{"formula": "trigonal TiSi₂C₃", "sg": "P3m1", "xc": "DFT (PBE)", "cell volume [Å³]": 66.65, "number of atoms in the cell": 6}
{"formula": "trigonal MgCd₂Se₂Te", "sg": "P3m1", "xc": "r2SCAN meta-GGA", "cell volume [Å³]": 180.0, "number of atoms in the cell": 6, "volume per atom [Å³]": 29.99}
{"formula": "spinel MnGa₂O₄", "xc": "r2SCAN meta-GGA", "remark": "not the ground state", "unit cell volume [Å³]": 605.4, "number of formula units Z": 8}
{"formula": "rocksalt SrSe", "xc": "PET-OMat-S (machine-learned potential)", "unit cell volume [Å³]": 250.6, "number of formula units Z": 4}
{"formula": "triclinic Ag₂Zn₂AlGaSe₆", "sg": "P1", "xc": "PET-OMAD-S+D3(BJ) (machine-learned potential)", "cell volume V [Å³]": 274.0, "number of formula units Z": 1}
{"formula": "InGe2", "sg": "C2/m", "xc": "HISS", "cell volume V (6 atoms) [Å³]": 126.2, "volume per atom [Å³]": 21.03}
{"formula": "orthorhombic CuC₂N₃", "sg": "Cmcm", "xc": "r2SCAN+D3(BJ)", "volume of the unit cell [Å³]": 304.8, "number of formula units Z": 4}
{"formula": "hexagonal Ti₆InSi", "sg": "P6̄m2", "xc": "MS2", "cell volume V (8 atoms) [Å³]": 132.9}
{"formula": "tetragonal AgHg", "sg": "P4/nmm", "xc": "DFT (PBEsol)", "conventional cell volume (4 atoms) [Å³]": 76.40}
{"formula": "orthorhombic KTa₂W₄N₈", "sg": "Pmm2", "xc": "r2SCAN meta-GGA", "volume of the conventional unit cell (30 atoms) [Å³]": 366.9, "volume per atom [Å³]": 12.23}
{"formula": "WC-type HfS", "xc": "LAK", "conventional cell volume (2 atoms) [Å³]": 34.98, "volume per atom [Å³]": 17.49}
{"formula": "Hf2AlC MAX phase", "sg": "P63/mmc", "xc": "r2SCAN meta-GGA", "volume of the conventional unit cell (Z = 2) [Å³]": 132.4}